Within HSE06, holes trapped by the film itself in O₀.₆₆₆₇Te₀.₃₃₃₃ glass (⟨…⟩ over sites) (remark: this method missed its lab check; a learned potential made the glass) is found to have an unrelaxed charge transition level from E_VBM, +2 → +1 in the +2 geometry of 3.37 eV, a vertical defect level below Ec, charge state +2 to +1 of 0.57 eV, an unrelaxed charge transition level from E_VBM, +1 → 0 in the +1 geometry of 2.03 eV and a vertical defect level below Ec, charge state +1 to 0 of 1.89 eV.